Computed values

When SrAuLiSi2 (I-4m2) is calculated with HSE06, the cell volume V is 194.1 Å³ and the number of atoms in the cell is 10.
We ran r²SCAN+rVV10 on NaAlTe2 (Fdd2) and found that its unit cell volume (32 atoms) is 1008 Å³.
When Zn5SSe3Te (R3m) is calculated with PBEsol, the cell volume (hexagonal axes) is 683.0 Å³, the number of formula units Z is 3 and the volume per atom is 22.77 Å³.
When Hf6BC5 (C2/m) is calculated with r²SCAN, the volume of the unit cell is 304.8 Å³ and the number of atoms in the cell is 24.
We ran r²SCAN on Sr2Ni3Zn2 (C2/m) and found that its cell volume (Z = 2) is 290.6 Å³.
We ran rev-vdW-DF2 on MoSSe (P63mc) and found that its cell volume V (6 atoms) is 116.7 Å³.
We ran r²SCAN on PaN (Fm-3m) and found that its cell volume V is 121.0 Å³ and its number of formula units Z is 4.
When BaCuRuAs2 (I-4m2) is calculated with PBEsol, the unit cell volume (10 atoms) is 205.0 Å³.
We ran r²SCAN+rVV10 on LiGaI3 (P21/m) and found that its cell volume (20 atoms) is 672.0 Å³.
We ran r²SCAN on Pt6Ni5P (Immm) and found that its unit cell volume is 316.7 Å³, its number of atoms in the cell is 24 and its volume per atom is 13.20 Å³.
When LuVNi2SnGe (P-4m2) is calculated with HSE06, the volume of the conventional unit cell (6 atoms) is 105.7 Å³.
When MoPt3 (Pm-3m) is calculated with PBEsol, the conventional cell volume is 60.35 Å³ and the number of atoms in the cell is 4.
When TiNbO4 (Pmma) is calculated with r²SCAN, the unit cell volume is 217.8 Å³ and the number of formula units Z is 2.
When AlB2 (I41/amd) is calculated with r²SCAN, the volume of the unit cell is 99.36 Å³ and the number of atoms in the cell is 12.
When SrCaIrGaO6 (Cm) is calculated with PBEsol, the unit-cell volume is 231.8 Å³, the number of formula units Z is 2 and the volume per atom is 11.59 Å³.
We ran WC on CaPbS2 (R-3m) and found that its volume of the conventional unit cell (hexagonal axes, 12 atoms) is 294.0 Å³.
When V2MoO8 (Cmm2) is calculated with PBEsol, the unit-cell volume is 282.4 Å³ and the number of formula units Z is 2.
We ran PET-OMAD-S+D3(BJ) (machine-learned potential) on WSSe (R3m) and found that its volume of the conventional unit cell (hexagonal axes, 9 atoms) is 158.0 Å³.
When Ti2Mo (C2/m) is calculated with r²SCAN, the volume of the conventional unit cell is 196.0 Å³ and the number of formula units Z is 4.
We ran PBE on BaNi2Si4 (I4/mmm) and found that its cell volume V (14 atoms) is 274.3 Å³.
When K2Al2Sb2O7 (P-3m1) is calculated with PBE, the cell volume V (13 atoms) is 234.3 Å³.
We ran r²SCAN on Mg3Pd12Al (P4/mmm) and found that its unit-cell volume is 240.3 Å³ and its number of formula units Z is 1.
When Lu2NiSb4 (P-4m2) is calculated with r²SCAN, the conventional cell volume is 167.4 Å³ and the number of atoms in the cell is 7.
When SiS2 (C2/c) is calculated with r²SCAN+D3(BJ), the cell volume V (Z = 4) is 289.7 Å³.
When Cu5In (Cmmm) is calculated with PBEsol, the conventional cell volume (12 atoms) is 154.3 Å³ and the volume per atom is 12.86 Å³.
When cubic perovskite RbCaF3 is calculated with r²SCAN+rVV10, the unit cell volume is 86.70 Å³, the number of atoms in the cell is 5 and the volume per atom is 17.34 Å³.
We ran PBEsol on MgAl2TiO6 (R-3) and found that its cell volume V (hexagonal axes) is 308.4 Å³, its number of atoms in the cell is 30 and its volume per atom is 10.28 Å³.
We ran HSE06 on Ba4Sc2Hf2O11 (P4/mmm) and found that its unit cell volume (Z = 1) is 286.5 Å³ and its volume per atom is 15.08 Å³.
We ran LDA on MoReS4 (P-6m2) and found that its unit cell volume (Z = 1) is 99.40 Å³.
When Ga3AlP3Sb (Amm2) is calculated with HSE06, the volume of the conventional unit cell is 358.4 Å³, the number of formula units Z is 2 and the volume per atom is 22.40 Å³.
We ran EAM (force field) on Ag4Cu (P4/mmm) and found that its conventional cell volume (10 atoms) is 160.4 Å³.
We ran HSE03 on PdNi2AgCu2 (Cmmm) (remark: doubtful) and found that its unit cell volume is 193.2 Å³ and its number of atoms in the cell is 12.